formula & symmetry & case & functional & remark & defect formation energy ΔH_D,q (q = +2, E_F = E_V) [eV] & defect formation energy ΔH_D,q (q = +1, E_F = E_V) [eV] & defect formation energy ΔH_D,q (q = 0, E_F = E_V) [eV] & defect formation energy ΔH_D,q (q = -1, E_F = E_V) [eV] \\
\hline
monoclinic CsOH·3H₂O & No. 14 & copper at an interstitial site, in the growth limit that most favours this defect & r2SCAN+rVV10 with HSE06 band edges & further charges may be stable & -4.53 & -1.77 & 3.79 & 8.60 \\